DFT results

compound & space group & functional & remark & magnetic moment per formula unit [μB] \\
\hline
ErCu4Zn & F-43m & DFT (LDA) & another spin order may be lower & 2.60 \\